First-principles data

At the harmonic phonons in HSE06 (as a correction to r2SCAN's) level, tetragonal ZnHgCa2S4 [No. 82] shows a S_vib (298 K, HSE06) of 277.6 J/(mol K), a heat capacity at 298 K in the harmonic approximation (HSE06) of 184.8 J/(mol K), a HSE06 ratio of the top to the bottom of the first phonon gap (1 if gapless) of 1.17, a highest zone-centre mode wavenumber from HSE06 neglecting LO/TO splitting of 290 1/cm, a frequency of the most unstable phonon mode in HSE06 (negative, or 0 if all modes are stable) of 0 1/cm and a HSE06 frequency of the softest zone-centre optic mode (negative when imaginary) of 56 1/cm.

At the harmonic phonons in HSE06 (as a correction to r2SCAN's) level, monoclinic Ti2Sc2O7 [No. 12] shows a S_vib (298 K, HSE06) of 189 J/(mol K), a heat capacity at 298 K in the harmonic approximation (HSE06) of 202 J/(mol K), a HSE06 ratio of the top to the bottom of the first phonon gap (1 if gapless) of 1.03, a highest zone-centre mode wavenumber from HSE06 neglecting LO/TO splitting of 898 1/cm, a frequency of the most unstable phonon mode in HSE06 (negative, or 0 if all modes are stable) of 0 1/cm and a HSE06 frequency of the softest zone-centre optic mode (negative when imaginary) of 113 1/cm.